DFT results

| Crystal | Space group | Functional | Remark | Ionic Pockels coefficient r51 [pm/V] | Ionic Pockels coefficient r23 [pm/V] | Ionic Pockels coefficient r33 [pm/V] | Ionic Pockels coefficient r42 [pm/V] | Ionic Pockels coefficient r13 [pm/V] |
|---|---|---|---|---|---|---|---|---|
| Ca$_{4}$Bi$_{6}$O$_{13}$ | Amm2 | r2SCAN | signs depend on the cell's orientation | -5.93 | -0.40 | -0.78 | 1.65 | -0.32 |